DFT results

With DFT-LDA, we obtain for Cd₃CuO₆Zn₂ (#156) a net magnetic moment of 0.00 μB per formula unit.
Calculations on Sb₂Zn (#96) with r2SCAN+rVV10 yield a net magnetic moment per formula unit of 0.00 μB.
Calculations on NbO₈TiVW (#8) with DFT (PBE) (remark: another spin order may be lower) yield a net magnetic moment of 1.63 μB per formula unit.
With DFT (PBE), we obtain for CrN₂Ta (#187) (remark: another spin order may be lower) a total magnetic moment of 0.81 μB per formula unit.
Calculations on CuNiO₂ (#152) with r2SCAN meta-GGA (remark: the magnetic order is undecided) yield a net magnetic moment of 0.00 μB/formula unit.
Calculations on Cs15Na5CoMo9O40 (P1) with r2SCAN+U (remark: the magnetic order is undecided) yield a magnetic moment per formula unit of 1.00 μB.
Calculations on N₃Ti₂V₂ (#12) with r2SCAN meta-GGA yield a net moment of 0.61 μB/formula unit.
With r2SCAN meta-GGA, we obtain for Tb3Mg11Ru2 (P-3m1) (remark: 4f moments left out; the magnetic order is undecided) a total spin moment per formula unit of 0.47 μB.
With optB88-vdW+U+SOC, we obtain for Eu₄PdPt (#12) (remark: another spin order may be lower) a net magnetic moment of 28.16 μB per formula unit.
Calculations on La2CuGe3 (Pmm2) with r2SCAN meta-GGA yield a net magnetic moment of 0.43 μB/formula unit.
With AM05, we obtain for CeP₂S₇Tl₂ (#14) (remark: it relaxed far from the starting structure) a net moment of 1.00 μB/formula unit.
With DFT (PBEsol), we obtain for Zr3N (P63/mmc) a total magnetic moment of 0.00 μB/formula unit.
With DFT (PBE), we obtain for thortveitite (Sc2Si2O7) (C2/m) a magnetic moment per formula unit of 0.00 μB.
Calculations on As₃O₁₂SbSr₂ (#193) with HSE06 hybrid DFT yield a net moment of 0.00 μB per formula unit.
With SCAN, we obtain for Mn₂Ti (#194) (remark: in its own antiferromagnetic order) a net magnetic moment of 0.00 μB/formula unit.
Calculations on BaC₂ (barium carbide) (#15) with r2SCAN+rVV10 yield a total magnetic moment of 0.00 μB per formula unit.
With r2SCAN+rVV10, we obtain for CsFe₂S₃ (#63) a net magnetic moment of 0.00 μB/formula unit.
Calculations on TlBa2TaO6 (Fm-3m) with r2SCAN+rVV10 yield a net moment per formula unit of 0.00 μB.
Calculations on Zr2SnC MAX phase (P63/mmc) with r2SCAN meta-GGA yield a magnetic moment per formula unit of 0.00 μB.
With r2SCAN+rVV10, we obtain for EuGe₁₅SiTe₃₁ (#1) (remark: the magnetic order is undecided) a net magnetic moment per formula unit of 6.98 μB.
Calculations on Fe₂Pd₂ScZr₃ (#107) with vdW-DF-cx (remark: another spin order may be lower) yield a net magnetic moment per formula unit of 1.31 μB.
With r2SCAN meta-GGA, we obtain for Fe₃Ni₅PdPt₃ (#6) (remark: another spin order may be lower) a magnetic moment per formula unit of 15.44 μB.
Calculations on VIr2 (I41/amd) with DFT (PBEsol) yield a net moment per formula unit of 0.11 μB.
With DFT-LDA, we obtain for Mn2CoMg (F-43m) (remark: not the ground state; doubtful) a total spin moment of 1.07 μB/formula unit.
Calculations on Cd₇P₃₂Si₁₆WZn₈ (#82) with r2SCAN meta-GGA yield a magnetic moment of 0.00 μB per formula unit.
With HSE06 hybrid DFT, we obtain for wolframite-type scandium tantalate (#13) a net moment of 0.00 μB per formula unit.
Calculations on O₇Sn₃Sr (#2) with r2SCAN meta-GGA yield a net moment per formula unit of 0.00 μB.
With r2SCAN meta-GGA, we obtain for Hf₂OZr₂ (#164) a magnetic moment of 0.00 μB/formula unit.
With r2SCAN+rVV10, we obtain for MgS (F-43m) a net moment of 0.00 μB per formula unit.
With r2SCAN meta-GGA, we obtain for Ba₃F₁₀Pa (#63) a net magnetic moment of 1.00 μB/formula unit.
With r2SCAN+rVV10, we obtain for InMgSe₃Si (#162) a magnetic moment per formula unit of 0.00 μB.
With r2SCAN meta-GGA, we obtain for Co₅HP₃Th (#63) a net moment per formula unit of 0.00 μB.